First-principles data

## monoclinic F5GaSr [C2/c]
DFT-r2SCAN results
formation energy per atom: -3.48 eV atom⁻¹

## RhSnS [P21/c], F on S's site
r2SCAN with HSE06 band edges results
remark: further charges may be stable
trap level Et − Ev (0/-): 0.21 eV
trap depth Ec − Et (0/-): 0.34 eV

## tetragonal FeNi3Zn2 [P4/mmm]
DFT-r2SCAN results
unscreened free-electron (Drude) plasma energy: 4.85 eV
minimum Drude plasma frequency over polarization directions: 4.56 eV
first (lowest) plasmon energy: 12.15 eV
LSPR quality factor −ε′/ε″ (λ = 633 nm): 0.48
solar absorptance of an opaque sample: 34 %
light transmittance τv of a 10 nm layer: 27 %

## hexagonal CuInY [P-62m]
DFT-r2SCAN results
root-mean-square displacement of Y along one axis at 298 K: 0.086 Å
root-mean-square displacement of Cu along one axis at 298 K: 0.098 Å
root-mean-square displacement of In along one axis at 298 K: 0.088 Å

## orthorhombic Ag3InY2 [Fmmm]
DFT-r2SCAN results
principal component of the electric field gradient at the indium site: 19.9 ×10²¹ V/m²
η of the EFG at In: 0.03
In quadrupolar coupling constant CQ (absolute value): 372 MHz
highest pure quadrupole resonance frequency of indium: 61.9 MHz

## orthorhombic CoMoRhTa [Pmmm]
DFT-HSE06 results
V/N: 14.0 A^3/atom

## rhombohedral magnesium indium telluride [R-3m]
r2SCAN+rVV10 results
Pugh ratio (K/G): 2.07
longitudinal wave speed cL: 2.92 km s⁻¹
transverse elastic wave velocity vt: 1.58 km s⁻¹
mean sound velocity vm: 1.76 km s⁻¹
ΘD: 162 K
lower limit of lattice thermal conductivity: 0.32 W m⁻¹ K⁻¹

## rhombohedral Ga2In3KO8 [R-3m]
DFT-r2SCAN results
formation energy per atom: -1.91 eV atom⁻¹

## tetragonal FHoS [P4/nmm]
DFT-r2SCAN results
remark: 4f levels left out
slope of Eg versus pressure: -25.2 meV/GPa
computed bandgap volume deformation potential αV: 3.03 eV
computed slope of the minimum direct gap vs. ln(V/V0): 3.03 eV
bulk modulus −V(∂P/∂V): 120 GPa

## cubic BaCaO6SbY [F-43m]
DFT-r2SCAN results
ΔE(VB1–VB2): 0.00 eV

## monoclinic At2GeH2 [C2/m]
r2SCAN+rVV10 results
formation energy per atom: -0.08 eV atom⁻¹

## trigonal lithium hexafluorostannate [P321], +2% biaxial strain in the (10-10) plane, other dimensions held
r2SCAN+D3(BJ)-ATM results
electron effective mass m*: 0.78 m_e

## trigonal H8IrLaLi2 [P-3]
DFT-r2SCAN results
in-plane electron effective mass m*ab: 0.81 m_e
electron m* (∥ c): 0.55 m_e

## rhombohedral rubidium hexafluorotungstate(V) [R-3]
PET-OMat-S (machine-learned potential) results
frequency of the lowest Γ-point optical mode (negative values denote imaginary frequencies): 58.94 cm^-1

## Ce4N2Te3 [Pnma]
r2SCAN+rVV10 results
total magnetic moment per atom: 0.44 μ_B/atom

## monoclinic C8H12N2NiO4S2 [P2_1]
r2SCAN+rVV10 results
Pugh ratio (K/G): 1.67
longitudinal wave speed cL: 3.93 km s⁻¹
transverse elastic wave velocity vt: 2.27 km s⁻¹
mean sound velocity vm: 2.52 km s⁻¹
ΘD: 350 K
lower limit of lattice thermal conductivity: 1.0 W m⁻¹ K⁻¹